| Formula | Space group | Case | Method | Remark | Result | experimental value |
|---|---|---|---|---|---|---|
| GaN(000-1)/MgB2 interface | - | - | r2SCAN with HSE06 band edges | this method failed its lab check | n-type Schottky barrier 2.02 eV; p-type Schottky barrier 1.14 eV | - |
| Zr2Ru3Sb2 | No. 160 | - | r2SCAN | - | stiffness matrix element C11 307 GPa; stiffness matrix element C12 121 GPa; stiffness matrix element C13 120 GPa; stiffness matrix element C33 287 GPa; stiffness matrix element C44 87.9 GPa; stiffness matrix element C14 5.4 GPa | - |
| chalcopyrite copper indium diselenide | No. 122 | shear strain of +5.4% between the [001] and [100] directions | GAM | - | calculated band gap Eg 0.00 eV | unstrained CuInSe2 (chalcopyrite, I-42d): band gap = 1.02 eV |
| Ca4Ni3C5 | No. 12 | - | r2SCAN + spin-orbit coupling | The undoped crystal's own electrons and holes change the coefficient by 10 μV/K or more up to 10²¹ per cm³ at 300 K, up to 10²¹ at 600 K and up to 10²¹ at 900 K, and the second set's often at heavier doping and lower temperature too. Those values, of which some even have their sign reversed, hang on the overlap, and on giving electrons and holes the same relaxation time. r2SCAN can close a real gap. HSE06 gives these bands no gap | relaxation-time-normalized electrical conductivity of the undoped crystal at 300 K 54 ×10¹⁸ per Ω m s; relaxation-time-normalized electrical conductivity of the undoped crystal at 600 K 55 ×10¹⁸ per Ω m s; relaxation-time-normalized electrical conductivity of the undoped crystal at 900 K 55 ×10¹⁸ per Ω m s | - |
| lead(II) sulfide | No. 62 | - | r2SCAN+rVV10 shifted to the HSE06 gap | - | refractive index along the a axis at 589 nm 3.85; RI at 589 nm (along b) 4.47; real part of the refractive index for E ∥ c at 589 nm 4.37 | PbS (Fm-3m): refractive index = 4.29 (at 619.9 nm) |
| tetragonal CuAl2(110) on a rhombohedral InGaZnO4(11-20) substrate | - | - | r2SCAN+rVV10 | - | shortest distance across the interface 1.77 Å; interface dipole 0.55 eV | - |
| Ca3LaInO4 | No. 107 | - | r2SCAN | - | net spin moment 0.00 μB/atom | - |
| CsEuAsS3 | P21/c | (111) surface | r2SCAN+rVV10 | - | surface energy per unit area 0.39 J/m² | - |
| Ca4MnO5 | No. 87 | - | r2SCAN+U | - | bulk/shear modulus ratio 1.57; longitudinal elastic wave velocity (vl) 7.83 km s⁻¹; transverse acoustic velocity 4.60 km s⁻¹; average acoustic velocity 5.10 km s⁻¹; Debye characteristic temperature 642 K; minimal lattice thermal conductivity (k_min) 1.7 W/mK | - |
| Ti4PN2 | No. 63 | - | r2SCAN | - | mean Bader atomic volume of titanium 9.6 Å³; mean Bader atomic volume of phosphorus 20.6 Å³; mean Bader atomic volume of nitrogen 11.7 Å³ | - |
| Pt5InSi | P4/mmm | - | r2SCAN | - | calculated density 16.69 g/cm^3; energy relative to competing phases -5 meV atom⁻¹; E_coh 5.67 eV atom⁻¹; electronic density of states at the Fermi level N(EF) 0.41 per eV per atom | - |
| Cr2Ti2N5 | No. 12 | - | r2SCAN | - | average volume per atom 9.8 A^3/atom | - |
| film of tetragonal MgF2(110) on tetragonal FeGa3(001) | - | - | r2SCAN+rVV10 with HSE06 band edges | - | Ev(film) - Ev(substrate) -6.76 eV; Ec(film) - Ec(substrate) 1.95 eV | - |
| β-Al0.75In0.5Ga0.75O3/β-Al1.25In0.5Ga0.25O3 heterojunction, strained to β-Al0.75In0.5Ga0.75O3 (−201) | - | - | a dielectric-dependent hybrid + spin-orbit coupling | this method failed a lab check: barrier for holes | Ev(first layer) - Ev(second layer) 0.217 eV | - |
| Ga4Si3GeTe4 | No. 8 | - | r2SCAN+rVV10 | - | formation energy from the elements -0.26 eV atom⁻¹ | - |
| C10H14CuIS2 | No. 12 | - | r2SCAN+rVV10 | - | E_above_hull 94 meV atom⁻¹; E_coh 4.43 eV atom⁻¹; calculated density 2.05 g/cm^3; E_form (SOC) -0.089 eV atom⁻¹ | - |
| La2Ni2In | No. 65 | - | r2SCAN | - | product of resistivity and electron mean free path along the least favourable axis 29.5 ×10⁻¹⁶ Ω m² | - |
| B1 strontium sulphide | - | V(Sr) | r2SCAN+rVV10 with HSE06 band edges | - | double acceptor level (−/2−) above Ev 1.13 eV; double acceptor level (−/2−) below Ec 2.31 eV | - |
| HfTi4ZrN6 | No. 123 | - | PET-OMAD-S (machine-learned potential) | - | formation energy from the elements -1.92 eV atom⁻¹ | - |
| La2GeI2 | P-3m1 | at 300 K | r2SCAN+rVV10 | - | median speed of heat-carrying phonons along the lowest-κ direction 0.96 km s⁻¹; median relaxation time of heat-carrying phonons along the lowest-κ direction 66 ps | - |
| Y5Sn3 | No. 193 | - | r2SCAN | - | incompressibility 66 GPa | - |
| Al2MoO6 | No. 136 | - | r2SCAN | - | E_above_hull 60 meV atom⁻¹; E_coh 6.03 eV atom⁻¹; calculated density 4.73 g/cm^3 | - |
| LiCuO2 | No. 14 | - | r2SCAN+U | - | incompressibility 90 GPa | - |
| Ag2CO3 | P21/m | Cl on O's site, site 2e at 0.97 0.25 0.96, in equilibrium with the phases into which the crystal would decompose | r2SCAN with HSE06 band edges | further charges may be stable | formation energy E_f of the defect with charge 0 for a Fermi level at the top of the valence band 3.36 eV; formation energy E_f of the defect with charge -1 for a Fermi level at the top of the valence band 5.58 eV | - |
| MAX-phase Hf2SnN | - | - | PBEsol | - | shear modulus G 86 GPa; E 219 GPa | - |
| melt-quenched amorphous O0.6In0.4 | - | Pd(In) | HSE06 | this method missed its lab check; a learned potential made the glass; often inside a band | site-to-site standard deviation of the vertical transition level (0 → -1) relative to the valence band maximum 0.22 eV | - |
| ordered HgS0.6Te0.4 | No. 119 | - | HSE06 | - | calculated band gap Eg 0.00 eV | - |
| C22H22CoN8O6S2 | P-1 | - | r2SCAN+rVV10 | - | effective electron mass at 8° to the [1−11] direction 22 m_0 | - |
| Sr11Os4O24 | No. 88 | - | r2SCAN | - | formation energy from the elements -2.40 eV atom⁻¹ | - |
| MgSiO3 | P21/m | - | LDA | - | incompressibility 71 GPa | MgSiO3 (ilmenite): bulk modulus = 212 GPa (isothermal) |
| Mg14ZnGa | No. 187 | Zn(Mg)^{0} (next to 1 Ga, 10 Mg and 1 Zn), supercell size: 48 atoms | PBEsol | - | density of electronic states g(E) within roughly 0.4 eV on either side of the Fermi level 0.376 states/eV per atom | - |
| Cu2HfGa | No. 194 | (11-23) slab | r2SCAN | - | surface energy per unit area 2.01 J/m² | - |